Computed values

| Crystal | Theory | Remark | Result |
|---|---|---|---|
| Mg3NF3(100) deposited on SrTiO3(100) | r²SCAN+rVV10 | - | work of separation per unit area 1.41 J/m²; shortest film–substrate distance 1.99 Å; interface dipole potential step ΔV -1.09 eV |
| GaP(110) deposited on SrHCl(001) | r²SCAN+rVV10 | - | work of separation per unit area 0.184 J/m²; shortest film–substrate distance 3.27 Å; interface dipole potential step ΔV 0.0997 eV |
| Zn(0001) deposited on AlPO4(0001) | r²SCAN+rVV10 | this method failed a lab check: work of separation | work of separation per unit area 0.65 J/m² |
| Im-3m Fe(110) on F-43m BN(110) | r²SCAN+rVV10 | this method failed a lab check: work of separation | work of separation per unit area 2.59 J/m² |
| RbO(011) deposited on PbI2(0001) [4H polytype] | r²SCAN+rVV10 | - | work of separation per unit area 0.22 J/m²; shortest film–substrate distance 3.55 Å; interface dipole potential step ΔV -1.88 eV |
| Au(100) deposited on PdS(001) | r²SCAN+rVV10 | this method failed a lab check: work of separation | work of separation per unit area 1.59 J/m² |
| Ca(111) deposited on Nb5Si3(110) | r²SCAN+rVV10 | - | work of separation per unit area 2.30 J/m²; shortest film–substrate distance 2.80 Å; contact potential difference -1.76 eV |
| Al3Sc(111) on PdCoO2(01−12) (delafossite structure) | r²SCAN+rVV10 | this method failed its lab check | interface separation energy 3.05 J/m²; W_adh (upper limit 2 × metal surface energy) 3.00 J/m²; Young–Dupré contact angle 0 ° |
| Ca3Ti2O7(100) deposited on ZrGeTe4(010) | r²SCAN+rVV10 | - | work of separation per unit area 0.304 J/m²; shortest film–substrate distance 2.66 Å; interface dipole potential step ΔV -0.949 eV |
| ZnCO3(10-14) deposited on GeSe(100) | r²SCAN+rVV10 | - | work of separation per unit area 0.35 J/m²; shortest film–substrate distance 2.83 Å; interface dipole potential step ΔV 0.00 eV |
| tetragonal GeO2(100) deposited on Si(100), lattice match 2 | r²SCAN+rVV10 | - | work of separation per unit area 1.33 J/m²; shortest film–substrate distance 1.64 Å; interface dipole potential step ΔV 0.993 eV |
| cubic CdS(110) deposited on CuAlTe2(110), lattice match 4 | r²SCAN+rVV10 | - | work of separation per unit interface area 0.37 J/m²; shortest cross-interface distance d_min 2.27 Å; interfacial dipole shift 0.10 eV |
| Bi(01-12) deposited on Cu15Si4(110) | r²SCAN+rVV10 | - | work of separation per unit area 1.53 J/m²; shortest film–substrate distance 2.55 Å; contact potential difference -0.38 eV |
| HfSi(001) deposited on TeO2(110) | r²SCAN+rVV10 | this method failed a lab check: work of separation | work of separation per unit area 1.77 J/m² |
| β-MoTe2(001) deposited on HfSiS(001) | r²SCAN+rVV10 | - | work of separation per unit area 0.30 J/m²; shortest film–substrate distance 3.45 Å; contact potential difference -0.18 eV |
| AgMg(110) on CoSi2(111) (fluorite structure) | r²SCAN+rVV10 | - | interface separation energy 2.39 J/m²; W_adh (upper limit 2 × metal surface energy) 2.18 J/m²; Young–Dupré contact angle 0 °; equilibrium interface separation d_eq 2.16 Å |